Al2Au2Cu3 (C2/m, No. 12) by r²SCAN => unit cell volume (Z = 2) 197.2 Å³
CsMoTcO7 (Pma2) by r2SCAN+U+rVV10 => unit cell volume 382.2 Å³, number of atoms in the cell 20